Calculated properties

PET-OMat-S (machine-learned potential) gives Fe3B2 [P4/mbm] a unit-cell volume (10 atoms) of 86.58 Å³.

PET-MAD-S 1.6 (machine-learned potential) predicts that Zn2CdGa2GeO8 [Cm] has a unit-cell volume of 312.6 Å³ and a number of formula units Z of 2.

PBEsol gives InGa3BNP4 [Cm] a unit-cell volume (20 atoms) of 343.7 Å³.

PBE gives CsRbBr2 [P4/mmm] a unit-cell volume of 158.4 Å³, a number of formula units Z of 1 and a volume per atom of 39.61 Å³.

rev-vdW-DF2 gives MoVS4 [P-6m2] a unit-cell volume (6 atoms) of 104.7 Å³ and a volume per atom of 17.45 Å³.

MACE-MPA-0 (machine-learned potential) predicts that HfZrSi2O8 [I-4] has a unit-cell volume of 242.3 Å³ and a number of atoms in the cell of 24.

r2SCAN gives Ru2VSi [Fm-3m] a unit-cell volume of 205.0 Å³ and a number of formula units Z of 4.

r²SCAN+rVV10 predicts that KLi2AsSe4 [I-42m] has a unit-cell volume of 403.4 Å³ and a number of atoms in the cell of 16.

r2SCAN predicts that beta-SrSi2 has a unit-cell volume (12 atoms) of 273.5 Å³.

HSE06 predicts that Y3Cu2In3 [P-62m] has a unit-cell volume of 185.3 Å³, a number of formula units Z of 1 and a volume per atom of 23.16 Å³.

r²SCAN+U+rVV10 gives Tl2MnI2Br4 [C2/m] a unit-cell volume (Z = 2) of 574.9 Å³.

MACE-MPA-0 (machine-learned potential) gives V6GaFe [Pm-3] a unit-cell volume (8 atoms) of 103.0 Å³.